Calculated properties

theta-Al2O3 by DFT-PBE → unit cell volume 193.2 Å³, number of atoms in the cell 20
Sc2AgIn [Fm-3m] by AM05 → volume of the conventional unit cell (16 atoms) 331.9 Å³, volume per atom 20.75 Å³
TaIr2 [I4_1/amd] by PET-OMat-S (machine-learned potential) → cell volume (Z = 8) 372.3 Å³
ZrTiSi [P-62m] by r2SCAN+rVV10 → volume of the conventional unit cell 157.4 Å³, number of atoms in the cell 9, volume per atom 17.49 Å³
BaHfN2O8 [P-3] by DFT-PBEsol → volume of the unit cell 146.0 Å³, number of atoms in the cell 12, volume per atom 12.17 Å³
CaYSeS [R3m] by MACE-MPA-0 (machine-learned potential) → unit cell volume (hexagonal axes) 282.1 Å³, number of atoms in the cell 12
ZnAl2SnN4 [I-4] by PET-MAD-S 1.6+D3(BJ) (machine-learned potential) → unit cell volume 187.4 Å³, number of formula units Z 2
Na2Cu2ZrS4 [C2/m] by DFT-PBEsol → unit-cell volume 324.2 Å³, number of formula units Z 2
LaAu3Ge2 [C2/m] by DFT-r2SCAN → unit cell volume 748.4 Å³, number of formula units Z 6
cadmoindite (CdIn2S4) by DFT-r2SCAN → cell volume V 1301 Å³, number of formula units Z 8
PbMgSSe [Pmm2] by DFT-PBE → volume of the unit cell 106.2 Å³, number of formula units Z 1, volume per atom 26.55 Å³
HfGeSe [P4/nmm] by DFT-PBEsol → volume of the unit cell 109.9 Å³, number of atoms in the cell 6
BaGeTe2 [R-3m] by DFT-PBEsol → unit cell volume (hexagonal axes, 12 atoms) 402.2 Å³
Li4TaBiV2O12 [R3] by DFT-PBEsol → volume of the unit cell (hexagonal axes, Z = 3) 607.4 Å³
TiNbMo6 [P4/mmm] by SCAN → volume of the conventional unit cell 126.3 Å³, number of atoms in the cell 8
CaZrGeO5 [C2/c] by rigid-ion Morse (force field) → volume of the unit cell 437.6 Å³, number of atoms in the cell 32
Ce7Ga [Fm-3m] by DFT-r2SCAN → cell volume (32 atoms) 796.2 Å³
Cs2SnF2Br4 [C2/m] by DFT-PBEsol → unit cell volume (18 atoms) 587.1 Å³
ScInSe2 [R-3m] by DFT-r2SCAN → conventional cell volume (hexagonal axes, Z = 3) 306.0 Å³
Fe2Pd6Cu [P-31m] by DFT-r2SCAN → cell volume (Z = 1) 127.4 Å³
Co2PdSe4 [C2/m] by DFT-HSE06 → volume of the conventional unit cell (Z = 2) 247.6 Å³, volume per atom 17.68 Å³
Sc4Hf5Ge8Se24 [Cm] by r2SCAN+D4 → unit cell volume (Z = 2) 2043 Å³, volume per atom 24.91 Å³
BaSrAlTaO6 [F-43m] by DFT-PBEsol → cell volume V 486.1 Å³, number of atoms in the cell 40
BaSrCuZn [R3m] by DFT-r2SCAN → cell volume V (hexagonal axes, Z = 3) 423.9 Å³
TiMo [Pm-3m] by DFT-PBE → cell volume 31.78 Å³, number of atoms in the cell 2
Dy3MoO7 [C222_1] by DFT-r2SCAN → unit-cell volume (Z = 4) 573.8 Å³
Sr2ZnBi2 [Ibam] by DFT-r2SCAN → conventional cell volume (Z = 4) 675.0 Å³
rutile-type IrO2 by PET-OMAD-S (machine-learned potential) → cell volume V 63.14 Å³, number of atoms in the cell 6
BeSiCO [Amm2] by DFT-PBEsol → unit cell volume (Z = 8) 293.0 Å³
Fe3AlSi5 [Cmm2] by DFT-r2SCAN → unit cell volume 226.6 Å³, number of atoms in the cell 18
Ba4SnTeI2 [P2/m] by r2SCAN+rVV10 → volume of the unit cell 361.7 Å³, number of atoms in the cell 8
TaNb2B6 [R-3m] by SCAN+rVV10 → unit-cell volume (hexagonal axes, Z = 3) 246.1 Å³, volume per atom 9.113 Å³